Simulation summary

In2SeS (space group P-6m2) by LDA => volume of the unit cell 214.4 Å³, number of formula units Z 2
In2Al3PAs4 (space group Imm2, orthorhombic) by PBEsol => conventional cell volume 486.1 Å³, number of formula units Z 2, volume per atom 24.30 Å³
YScZr (space group P3m1, trigonal) by r2SCAN => volume of the conventional unit cell 79.92 Å³, number of atoms in the cell 3
HfNi5Al4 (space group P4/mmm) by optB88-vdW => volume of the unit cell 127.9 Å³, number of atoms in the cell 10
FeSi (space group P63/mmc, hexagonal) by MACE-MPA-0 (machine-learned potential) => unit cell volume 59.45 Å³, number of formula units Z 2, volume per atom 14.86 Å³
Sc2Zr2Ti3MnP4 (space group Cmm2) by PBEsol => conventional cell volume (48 atoms) 745.0 Å³, volume per atom 15.52 Å³
Zr2NiZnAl2 (space group C2/m, monoclinic) by PBEsol => unit-cell volume (12 atoms) 197.0 Å³
Pd by PBEsol => cell volume 58.43 Å³, number of atoms in the cell 4
Ti4V2Ge5 (space group Ibam) by HSE12 => volume of the conventional unit cell (44 atoms) 650.1 Å³
Hg4Cd2SeTe5 (space group Cm) by Stillinger-Weber (force field) => volume of the conventional unit cell 785.9 Å³, number of atoms in the cell 24
SnPbSe2 (space group P4/mmm, tetragonal) by PET-OMAD-S (machine-learned potential) => unit cell volume 109.7 Å³, number of atoms in the cell 4, volume per atom 27.43 Å³
SrMnSb2 (space group P4/nmm, tetragonal) by PET-OMat-S (machine-learned potential) (remark: not the ground state) => unit cell volume (8 atoms) 219.7 Å³, volume per atom 27.47 Å³
Ge2SnSSe5 (space group Cm, monoclinic) by rev-vdW-DF2 => unit cell volume 426.3 Å³, number of atoms in the cell 18
ScGe2 (space group Cmcm, orthorhombic) by PBEsol => volume of the conventional unit cell (12 atoms) 213.4 Å³, volume per atom 17.78 Å³
NdRhZn (space group Pnma, orthorhombic) by r2SCAN => volume of the conventional unit cell 476.6 Å³, number of atoms in the cell 24
PbHg5S2Te4 (space group P3m1) by N12 => conventional cell volume (12 atoms) 403.0 Å³, volume per atom 33.59 Å³
CaSb2 (space group P21/m) by PBEsol => unit cell volume 162.8 Å³, number of formula units Z 2, volume per atom 27.13 Å³
CdGeO2Br2 (space group Pmm2) by LDA => unit-cell volume 108.8 Å³, number of formula units Z 1
spinel CoCr2O4 by revTPSS => unit cell volume (Z = 8) 576.8 Å³
calcite-type GaBO3 by MACE-MPA-0 (machine-learned potential) => unit cell volume (hexagonal axes) 269.0 Å³, number of atoms in the cell 30
Li2Tl2NiF6 (space group R-3m, rhombohedral) by r2SCAN+U => conventional cell volume (hexagonal axes, 33 atoms) 473.6 Å³, volume per atom 14.35 Å³
Pd2Pt8Zn (space group C2/m, monoclinic) by r2SCAN => conventional cell volume (Z = 2) 330.4 Å³
YV6Sn4Ge2 (space group P6/mmm, hexagonal) by r2SCAN => volume of the unit cell (Z = 1) 229.1 Å³
HfTiV4H8 (space group I-4, tetragonal) by PET-OMAD-S (machine-learned potential) => cell volume V 212.8 Å³, number of formula units Z 2, volume per atom 7.599 Å³
alpha-AlAsO4 by PBEsol => unit cell volume 250.1 Å³, number of atoms in the cell 18
CoAsP (space group P21, monoclinic) by PBE => cell volume (12 atoms) 173.7 Å³
PS2 (space group C2/m, monoclinic) by HSE06+D3(BJ) => unit cell volume 213.2 Å³, number of atoms in the cell 12
cubic CdS (space group F-43m, cubic) by revTPSS => volume of the conventional unit cell (Z = 4) 206.0 Å³
C4H10N2O4 (space group Pccn) by PET-MAD-S 1.6+D3(BJ) (machine-learned potential) => cell volume (80 atoms) 669.5 Å³
Pt3TeS2Se3 (space group Cm, monoclinic) by r2SCAN+rVV10 => cell volume (Z = 2) 382.2 Å³
Mn8AgO13 (space group R-3) by PBE+U => unit-cell volume (hexagonal axes) 757.0 Å³, number of formula units Z 3, volume per atom 11.47 Å³
LaRhSi3 (space group I4mm, tetragonal) by PBE => volume of the conventional unit cell 182.4 Å³, number of atoms in the cell 10